First-principles data

Calculations on CsCl-type NdHg (100)/orthorhombic antimony trisulfide (100) with r2SCAN+rVV10 (remark: this method failed a lab check: work of separation) yield an interfacial work of separation of 3.16 J/m².
Calculations on tetragonal SmSF (001)/PbFCl-type lanthanum fluorosulfide (101), lattice match 3 with r2SCAN+rVV10 yield an interfacial work of separation of 1.54 J/m², a shortest film–substrate distance of 2.43 Å and an interface dipole of 0.138 eV.
With r2SCAN+rVV10, we obtain for Immm RbO(011) on I41/amd HfSiO4(101) an interfacial work of separation of 1.32 J/m², a shortest film–substrate distance of 2.06 Å and an interface dipole of -3.62 eV.
Calculations on bcc niobium (110)/cubic scandium trialuminide (110) with r2SCAN+rVV10 yield an interfacial work of separation of 3.31 J/m², a shortest film–substrate distance of 2.59 Å and a contact potential of 0.565 eV.
With r2SCAN+rVV10, we obtain for orthorhombic trinickel boride (010)/fcc copper (100), lattice match 4 an interfacial work of separation of 4.21 J/m², a shortest film–substrate distance of 2.30 Å and a contact potential of 0.346 eV.
With r2SCAN+rVV10, we obtain for rhombohedral RbDyO2 (0001)/rhombohedral Ge4As2Te7 (0001) an interfacial work of separation of 0.317 J/m², a shortest film–substrate distance of 3.75 Å and an interface dipole of -2.56 eV.
Calculations on rhombohedral germanium telluride (11-20)/tetragonal copper gallium sulfide (110), lattice match 2 with r2SCAN+rVV10 yield an interfacial work of separation of 0.406 J/m², a shortest film–substrate distance of 2.50 Å and an interface dipole of -0.498 eV.
Calculations on Cmmm BiTi8O7(010) on Fm-3m TiC(100) with r2SCAN+rVV10 yield an interfacial work of separation of 2.55 J/m², a shortest film–substrate distance of 2.11 Å and a contact potential of -1.45 eV.